r2SCAN with HSE06 band edges predicts that a vacant Zn site in PdZnLa2O6 in P21/c, No. 14 has an unpaired-spin count for q = -1 of 1 and an unpaired-spin count for q = -2 of 0.00. r2SCAN with HSE06 band edges gives an O self-interstitial in Sn3Ba2O8 in C2/m, No. 12 an unpaired-spin count for q = +1 of 1, an unpaired-spin count for q = 0 of 0.00 and an unpaired-spin count for q = -2 of 0.00. r2SCAN with HSE06 band edges predicts that a Ru-for-Si substitution in sinoite (Si2ON2) has an unpaired-spin count for q = +1 of 1, an unpaired-spin count for q = 0 of 0.00, an unpaired-spin count for q = -1 of 1, an unpaired-spin count for q = -3 of 1 and an unpaired-spin count for q = -4 of 2. r2SCAN+rVV10 with HSE06 band edges predicts that a vacant Y site in Y2Te3 in R-3m, No. 166 (remark: further charges may be stable) has an unpaired-spin count for q = +1 of 0.00, an unpaired-spin count for q = -2 of 1 and an unpaired-spin count for q = -3 of 0.00. r2SCAN with HSE06 band edges predicts that an interstitial H atom in LiNbO3-type TiMgO3 in R3c, No. 161 has an unpaired-spin count for q = +1 of 0.00, an unpaired-spin count for q = 0 of 1 and an unpaired-spin count for q = -1 of 0.00. r2SCAN with HSE06 band edges predicts that a Li-for-Zn substitution in Be3ZnSe4 in P-43m, No. 215 (remark: further charges may be stable) has an unpaired-spin count for q = 0 of 1 and an unpaired-spin count for q = -1 of 0.00. r2SCAN with HSE06 band edges predicts that a F-for-O substitution in GeSiO4 in P3121, No. 152 (site 6c at 0.13 0.72 0.79) has an unpaired-spin count for q = +1 of 0.00, an unpaired-spin count for q = 0 of 1 and an unpaired-spin count for q = -1 of 0.00. r2SCAN with HSE06 band edges gives an interstitial H atom in BeCN2 in I-4m2, No. 119 an unpaired-spin count for q = +1 of 0.00, an unpaired-spin count for q = 0 of 1 and an unpaired-spin count for q = -1 of 0.00. r2SCAN with HSE06 band edges gives a vacant Ge site in GeSe2O6 in P21/c, No. 14 an unpaired-spin count for q = +4 of 2, an unpaired-spin count for q = +3 of 1, an unpaired-spin count for q = +2 of 0.00, an unpaired-spin count for q = +1 of 1, an unpaired-spin count for q = 0 of 0.00 and an unpaired-spin count for q = -2 of 0.00. r2SCAN with HSE06 band edges gives a vacant Mg site in ZnMg2N2 in I4/mmm, No. 139 an unpaired-spin count for q = +4 of 0.00, an unpaired-spin count for q = +3 of 1, an unpaired-spin count for q = +2 of 0.00, an unpaired-spin count for q = +1 of 1, an unpaired-spin count for q = 0 of 0.00 and an unpaired-spin count for q = -2 of 0.00. r2SCAN with HSE06 band edges predicts that a Ba-for-Cs substitution in TiNaCsO3 in Cmcm, No. 63 (remark: further charges may be stable) has an unpaired-spin count for q = +1 of 0.00 and an unpaired-spin count for q = 0 of 1. r2SCAN with HSE06 band edges predicts that an O self-interstitial in Y2SrSi3O10 in P-1, No. 2 (remark: further charges may be stable) has an unpaired-spin count for q = +1 of 1, an unpaired-spin count for q = 0 of 0.00, an unpaired-spin count for q = -1 of 1 and an unpaired-spin count for q = -2 of 0.00. r2SCAN with HSE06 band edges gives an O self-interstitial in SnCa6O8 in Fm-3m, No. 225 an unpaired-spin count for q = +2 of 2, an unpaired-spin count for q = +1 of 1, an unpaired-spin count for q = 0 of 0.00, an unpaired-spin count for q = -1 of 1 and an unpaired-spin count for q = -2 of 0.00. r2SCAN with HSE06 band edges predicts that a vacant O site in ZrCuSiAs-type ZnLaAsO (remark: further charges may be stable) has an unpaired-spin count for q = +2 of 0.00 and an unpaired-spin count for q = +1 of 1. r2SCAN+rVV10 with HSE06 band edges predicts that a Te-for-As substitution in Ca4As3 in Pbam, No. 55 (site 4g at 0.14 0.86 0) (remark: further charges may be stable) has an unpaired-spin count for q = +1 of 0.00 and an unpaired-spin count for q = 0 of 1. r2SCAN with HSE06 band edges gives a F self-interstitial in Hf2Na5F13 in C2/m, No. 12 (remark: further charges may be stable) an unpaired-spin count for q = 0 of 1 and an unpaired-spin count for q = -1 of 0.00. r2SCAN with HSE06 band edges gives interstitial Zn in LiNbO3-type ZnTiO3 in R3c (remark: further charges may be stable) an unpaired-spin count for q = +2 of 0.00 and an unpaired-spin count for q = +1 of 1. r2SCAN+rVV10 with HSE06 band edges gives H vacancy in C20H14N2O8 in P-1 (site 2i at 0.38 0.3 0.01) (remark: further charges may be stable) an unpaired-spin count for q = 0 of 1 and an unpaired-spin count for q = -1 of 0.00. r2SCAN with HSE06 band edges predicts that a N-for-O substitution in anticotunnite Li2O has an unpaired-spin count for q = +2 of 1, an unpaired-spin count for q = +1 of 2, an unpaired-spin count for q = 0 of 1 and an unpaired-spin count for q = -1 of 0.00. r2SCAN with HSE06 band edges gives a N-for-S substitution in α-YSF in P4/nmm, No. 129 an unpaired-spin count for q = +2 of 1, an unpaired-spin count for q = +1 of 0.00 and an unpaired-spin count for q = -1 of 0.00. r2SCAN+rVV10 with HSE06 band edges predicts that a vacant H site in C6H4Ag2N8 in Pna21, No. 33 (site 4a at 0.15 0.78 0.26) has an unpaired-spin count for q = +1 of 0.00, an unpaired-spin count for q = 0 of 1 and an unpaired-spin count for q = -1 of 0.00. r2SCAN with HSE06 band edges gives a vacant Ge site in Ca2Ge7O16 in P-4b2, No. 117 (site 2d at 0 0.5 0.5) (remark: further charges may be stable) an unpaired-spin count for q = +2 of 0.00, an unpaired-spin count for q = +1 of 1, an unpaired-spin count for q = 0 of 0.00, an unpaired-spin count for q = -2 of 0.00 and an unpaired-spin count for q = -4 of 0.00. r2SCAN with HSE06 band edges predicts that Mg on Sc's site in ScIn(BO3)2 in R-3 (remark: further charges may be stable) has an unpaired-spin count for q = 0 of 1 and an unpaired-spin count for q = -1 of 0.00. r2SCAN with HSE06 band edges gives a Mg self-interstitial in BeMgSe2 in I-42d, No. 122 (remark: further charges may be stable) an unpaired-spin count for q = +2 of 0.00 and an unpaired-spin count for q = +1 of 1.